First-principles data

AlRu<sub>4</sub>TaTiSi in P4/mmm, #123 (temperature: 300, mass of: Ta, mass: 145.0) was studied in Boltzmann equation in r2SCAN, with Ta's mass set to 145, where its mean width of the phonons, as a share of their frequency, at 300 K by the Boltzmann equation in r2SCAN, with one element's mass changed equals 0.37 %, its share of the lattice thermal conductivity that is tunnelling between modes at 300 K by the Boltzmann equation in r2SCAN, with one element's mass changed equals 0.75 %, its share of the heat-carrying phonons' scattering that is by four-phonon collisions at 300 K by the Boltzmann equation in r2SCAN, with one element's mass changed equals 3.1 % and its free path beyond which half of the heat is carried at 300 K by the Boltzmann equation in r2SCAN, with one element's mass changed equals 36.4 nm.